compound; symmetry; theory; result
rhombohedral SrPtPdZn; R3m, rhombohedral; HISS+SOC; volume of the conventional unit cell (hexagonal axes, 12 atoms) 263.2 Å³
hexagonal Hf₆ZnBi₂; P-62m, hexagonal; GGA-PBEsol; "cell volume V 192.3 Å³; number of formula units Z 1"
orthorhombic CsNaCdTe₂; Cccm, orthorhombic; r²SCAN+rVV10; "unit cell volume 733.0 Å³; number of atoms in the cell 20"
monoclinic Ca₂CPNIBr; Pm, monoclinic; r²SCAN; cell volume V (14 atoms) 377.4 Å³
Lu4ReTe2; I4/mcm; r²SCAN+rVV10; cell volume V (Z = 4) 754.6 Å³
10H-carborundum; P3m1, trigonal; r²SCAN; "volume of the conventional unit cell 206.6 Å³; number of atoms in the cell 20"
HfTa2VPbB4; Immm; r²SCAN; "cell volume V 472.3 Å³; number of atoms in the cell 36"
wurtzite indium mononitride; P6₃mc, hexagonal; GFN1-xTB (tight binding); unit cell volume (Z = 2) 69.67 Å³
rock-salt argentous fluoride; Fm-3m, cubic; GGA-PBEsol; "cell volume 116.3 Å³; number of formula units Z 4; volume per atom 14.53 Å³"
trigonal SnSi₇; P3m1, trigonal; GFN1-xTB (tight binding); "volume of the conventional unit cell (8 atoms) 184.4 Å³; volume per atom 23.05 Å³"
orthorhombic SrAgGa₂Sn; Imm2, orthorhombic; GGA-PBEsol; unit cell volume (Z = 2) 228.3 Å³
monoclinic P₄O₃S₃; C2, monoclinic; r²SCAN+D3(BJ)-ATM; "conventional cell volume (20 atoms) 375.9 Å³; volume per atom 18.79 Å³"
orthorhombic YSc₂InAlN₅; Imm2, orthorhombic; r²SCAN; "cell volume 235.7 Å³; number of formula units Z 2"
orthorhombic Ba₂ZnAs₂; Ibam, orthorhombic; r²SCAN+rVV10; "unit cell volume 604.0 Å³; number of atoms in the cell 20"
monoclinic Zr₃TiO₈; Pm, monoclinic; HSE; unit-cell volume (12 atoms) 163.9 Å³
triclinic GdTa₃O₉; P-1, triclinic; r²SCAN; unit-cell volume (Z = 4) 698.4 Å³